First-principles data

formula & symmetry & functional & result \\
\hline
MgLi2SiSe4 & I-42m & PET-OMAD-S (machine-learned potential) & volume of the unit cell (Z = 2) 368.7 Å³; volume per atom 23.05 Å³ \\
monoclinic In₃Ga₂As₄Sb & Cm & HSE06 & conventional cell volume 546.9 Å³; number of atoms in the cell 20 \\
trigonal potassium gallium molybdenum oxide KGaMo₂O₈ & P3̄ & r²SCAN & unit cell volume 191.2 Å³; number of atoms in the cell 12 \\
trigonal hafnium niobium nitride HfNb₂N₃ & P3̄m1 & PBE & unit cell volume 66.41 Å³; number of atoms in the cell 6 \\
Li4SiTeS3 & Pnma & r²SCAN & volume of the unit cell 726.1 Å³; number of formula units Z 4; volume per atom 20.17 Å³ \\
1T'-MoTe₂ & - & r2SCAN+rVV10 & unit-cell volume 312.6 Å³; number of formula units Z 4 \\
cubic intermetallic ScZrRuPt & F4̄3m & HSE06 & cell volume V (16 atoms) 278.2 Å³ \\
tetragonal magnesium cobalt oxide MgCo₄O₅ & I4̄m2 & rigid-ion Morse (force field) & cell volume V (Z = 2) 240.7 Å³ \\
hexagonal intermetallic Sr₂PdAl₂Ga & P6̄m2 & r²SCAN & cell volume 156.9 Å³; number of atoms in the cell 6 \\
orthorhombic intermetallic RePt₅ & Cmmm & PET-OMat-S (machine-learned potential) & conventional cell volume 185.6 Å³; number of atoms in the cell 12; volume per atom 15.47 Å³ \\
Hf2V2Si3Ge & Pm & PBE & cell volume V 125.4 Å³; number of formula units Z 1 \\
monoclinic intermetallic SrCaHg₄ & Cm & PBEsol & cell volume 309.8 Å³; number of formula units Z 2; volume per atom 25.81 Å³ \\